Computed values

[r²SCAN+rVV10] Rb2Pb2O3 (I213): B0 = 26 GPa
[GGA-PBEsol] cubic In1 La1 (Pm-3m), on the lattice of YIn: B0 = 95 GPa
[r²SCAN] orthorhombic Al3 Pr4 Si5 (Pmm2): B0 = 86 GPa
[r²SCAN] trigonal Ca1 F6 Na1 Sc1 (P3): B0 = 93 GPa
[PET-OMAD-S (machine-learned potential)] monoclinic As3 Ba2 Bi1 Mg4 (Cm): B0 = 42 GPa
[r²SCAN] ThB2C (R-3m): B0 = 185 GPa
[r²SCAN] cubic In1 Li1 Lu2 (Fm-3m): B0 = 56 GPa
[GGA-PBEsol] monoclinic Ga3 N4 Sc1 (Cm): B0 = 172 GPa
[r²SCAN] V5C3H2 (R-3m): B0 = 250 GPa
[GGA-PBEsol] cubic Al4 Os1 Ru3 (Im-3m): B0 = 229 GPa
[PET-MAD-S 1.6 (machine-learned potential)] trigonal Ag2 Au1 Cd1 (P-3m1): B0 = 90 GPa
[r²SCAN+rVV10] orthorhombic S3 Ta1 Tl1 (Pnma): B0 = 25 GPa